Calculated properties

Al4GaInN6 in P3m1, No. 156 by MACE-MPA-0+D3(BJ) (machine-learned potential) -> unit cell volume (Z = 1) 136.6 Å³
luzonite (Cu3AsS4) by PBEsol -> cell volume V (Z = 2) 284.4 Å³
cubic magnesium germanide by r2SCAN+rVV10 -> unit cell volume (Z = 4) 256.3 Å³
Mg2CdZnS4 in R3m by PBEsol -> unit cell volume (hexagonal axes) 421.7 Å³, number of formula units Z 3, volume per atom 17.57 Å³
In2Sc3Mg in P4/mmm, No. 123 by r2SCAN -> conventional cell volume (Z = 1) 134.6 Å³, volume per atom 22.44 Å³
Au4W in R-3m, No. 166 by PBEsol -> unit cell volume (hexagonal axes) 249.6 Å³, number of atoms in the cell 15, volume per atom 16.64 Å³
NbTaAsP in Imm2, No. 44 by PET-OMat-S (machine-learned potential) -> unit cell volume 134.9 Å³, number of atoms in the cell 8, volume per atom 16.86 Å³
Pt3Se4TeS in Cm by optB88-vdW -> unit cell volume 390.5 Å³, number of formula units Z 2
Mg3SrSi2 in C2/m, No. 12 by r2SCAN -> cell volume 821.5 Å³, number of formula units Z 6, volume per atom 22.82 Å³
cubic argentous oxide by PBE+U -> volume of the unit cell 111.5 Å³, number of atoms in the cell 6
Ge3Sn in P63mc by PET-OMat-S (machine-learned potential) -> conventional cell volume 216.6 Å³, number of atoms in the cell 8
Ga2Au2Ba in I4/mmm, No. 139 by PET-OMat-S (machine-learned potential) -> conventional cell volume (10 atoms) 239.8 Å³